Computed values

Crystal  Space group  Case  Functional  Result
FrZnI3  Cmc21  300 K  r2SCAN+rVV10  phonon thermal conductivity 0.24 W/(m·K); phonon thermal conductivity of the isotopically pure crystal 0.24 W/(m·K); polycrystalline lattice thermal conductivity (100 nm grain size) 0.22 W/(m·K); lattice thermal diffusivity 0.25 mm²/s; ρc_v 0.96 MJ/(m³ K); anharmonic phonon line width in % of frequency (heat-capacity-weighted average) 7.3
CuZrTiO5  P212121  300 K  r²SCAN  κL,a 4.0 W/(m·K); κL along b 3.9 W/(m·K); κL along c 2.6 W/(m·K)
Sr2CaWO6  P21/c  at 300 K  r²SCAN  phonon thermal conductivity 2.7 W/(m·K); phonon thermal conductivity of the isotopically pure crystal 2.7 W/(m·K); polycrystalline lattice thermal conductivity (100 nm grain size) 2.1 W/(m·K); lattice thermal diffusivity 1.1 mm²/s; ρc_v 2.40 MJ/(m³ K); anharmonic phonon line width in % of frequency (heat-capacity-weighted average) 3.4
CoFeGe2O6  C2/c  at 300 K  r2SCAN+U  phonon thermal conductivity 8.1 W/(m·K); phonon thermal conductivity of the isotopically pure crystal 8.1 W/(m·K); polycrystalline lattice thermal conductivity (100 nm grain size) 5.1 W/(m·K); lattice thermal diffusivity 2.9 mm²/s; ρc_v 2.75 MJ/(m³ K); anharmonic phonon line width in % of frequency (heat-capacity-weighted average) 1.6